Calculated properties

RPBE+D3 run on Au1 Cs1 O1 in Cmcm finished: conventional cell volume (Z = 4) = 413.9 Å³
r²SCAN run on InTaCl3 in R-3 finished: conventional cell volume (hexagonal axes, 90 atoms) = 2395 Å³
DFT-LDA run on Ni1 Pt1 Te10 in C2/m finished: conventional cell volume (24 atoms) = 646.8 Å³, volume per atom = 26.95 Å³
TM run on Li1 Mn1 Pd2 in Fm-3m finished: conventional cell volume = 219.4 Å³, number of atoms in the cell = 16, volume per atom = 13.71 Å³
r²SCAN run on Bi2 O11 Si4 in P4_2/m finished: conventional cell volume = 563.7 Å³, number of formula units Z = 2
SevenNet-l3i5+D3(BJ) (machine-learned potential) run on rutile GeO2 in P42/mnm finished: conventional cell volume = 57.40 Å³, number of formula units Z = 2, volume per atom = 9.567 Å³
HSE03 run on Ag1 Ge2 Sc1 in P4/nmm finished: conventional cell volume = 145.6 Å³, number of formula units Z = 2, volume per atom = 18.20 Å³
GGA-PBE run on wurtzite InP in P6_3mc finished: conventional cell volume (Z = 2) = 106.6 Å³
r2SCAN+U+rVV10 run on Mn2 O3 in C2/c finished: conventional cell volume = 205.2 Å³, number of formula units Z = 4
r2SCANh run on TlBi2O4Br in P4/mmm finished: conventional cell volume = 138.6 Å³, number of atoms in the cell = 8, volume per atom = 17.32 Å³
r²SCAN run on N12 P6 S1 Zn4 in I-43m finished: conventional cell volume (46 atoms) = 546.5 Å³, volume per atom = 11.88 Å³
WC run on B1 Nb1 Re1 in Fmmm finished: conventional cell volume = 296.8 Å³, number of atoms in the cell = 24
DFT-LDA run on Al7 Pd3 in Im-3m finished: conventional cell volume (Z = 4) = 647.5 Å³
GGA-PBE run on B3 Cs1 O5 in P2_12_12_1 finished: conventional cell volume = 521.3 Å³, number of formula units Z = 4
MACE-MPA-0 (machine-learned potential) run on C4 Nb2 Ta1 Ti1 in P3m1 finished: conventional cell volume (Z = 1) = 102.8 Å³
HSE run on La4 S2 Se1 Sn1 in I-4m2 finished: conventional cell volume = 458.0 Å³, number of formula units Z = 2, volume per atom = 28.63 Å³
r2SCAN+rVV10 run on Bi in C2/m finished: conventional cell volume (4 atoms) = 132.8 Å³
GGA-PBEsol run on Cu2 Mg1 O4 in Fd-3m finished: conventional cell volume = 572.9 Å³, number of atoms in the cell = 56
PET-OMat-S+D3(BJ) (machine-learned potential) run on skippenite (Bi2Se2Te) finished: conventional cell volume (hexagonal axes, Z = 3) = 451.9 Å³
HSE run on NbMo4 in R-3m finished: conventional cell volume (hexagonal axes, Z = 3) = 237.0 Å³, volume per atom = 15.80 Å³
HSEsol run on Cu1 Ni1 O2 in I4_1/amd finished: conventional cell volume (Z = 8) = 294.7 Å³, volume per atom = 9.210 Å³
GGA-PBE run on La3 Sb1 in Pm-3m finished: conventional cell volume = 125.6 Å³, number of formula units Z = 1
r2SCAN+rVV10 run on C10H7Br3N2O in P-1 finished: conventional cell volume (Z = 2) = 567.6 Å³
r²SCAN run on CsNbTeO6 in Imma finished: conventional cell volume = 552.2 Å³, number of atoms in the cell = 36, volume per atom = 15.34 Å³